Calculated properties

- CaCu3Ga5 [Cmcm, no. 63]: r²SCAN reflectance (λ = 450 nm) 65 %, reflectance (λ = 550 nm) 65 %, reflectance (λ = 633 nm) 66 %, reflectance (λ = 650 nm) 66 %
- BaSrPI [R3m, no. 160]: r2SCAN+rVV10 electron effective mass 0.47 m₀
- Cs2AcBiSe4 [P2/m, no. 10]: r2SCAN+rVV10 EFG Vzz (Bi) -3.40 ×10²¹ V/m², EFG asymmetry parameter η at the Bi site 0.94, Bi NQCC (absolute value) 34.7 MHz, highest nuclear quadrupole resonance frequency of bismuth 5.35 MHz, EFG Vzz (Ac) 13.1 ×10²¹ V/m², EFG asymmetry parameter η at the Ac site 0.38
- Cr2GeO5 [P-3m1, no. 164]: r2SCAN+U maximum local moment m_max 2.37 Bohr magnetons, μ_0M_s 0.00 T, energy advantage of parallel spin alignment over the best alternative arrangement -11 meV per magnetic atom
- antimony trisulfide [C2/m, no. 12], F on the S site, Wyckoff position 4i (0.43, 0, 0.66), at the chemical potential limit that most favours the defect: r2SCAN+rVV10 with HSE06 band edges defect formation energy at mid-gap 0.41 eV
- Cu3Fe2(SeO3)6 [P21/c, no. 14]: r2SCAN+U calculated smallest direct gap 1.32 eV
- Pt3CuAu2 [P-3m1, no. 164]: r²SCAN bulk elastic modulus 211 GPa
- La2ZnTi2O8 [P-4m2]: r²SCAN bulk elastic modulus 151 GPa
- Ga2Al3As3Sb2 [Imm2], -1.5% biaxial strain in the (001) plane: GGA-PBEsol (remark: without LO-TO splitting) highest-frequency Γ mode without LO–TO splitting 370 1/cm
- CaScAu4Al2 [R-3m, no. 166]: r²SCAN atomic volume 19 Å3/atom
- Ca2CuO2F2 [I4/mmm, no. 139]: r2SCAN+U Cu NQCC (absolute value) 15.5 MHz, highest nuclear quadrupole resonance frequency of copper 7.73 MHz, EFG Vzz (O) 11.0 ×10²¹ V/m², EFG asymmetry parameter η at the O site 0.34, O NQCC (absolute value) 6.80 MHz, highest nuclear quadrupole resonance frequency of oxygen 2.00 MHz
- ordered In0.5Sc0.5N [P-3m1, no. 164], P-3m1 atomic arrangement with 25% mixed pairs: N12 atomic volume 14 Å3/atom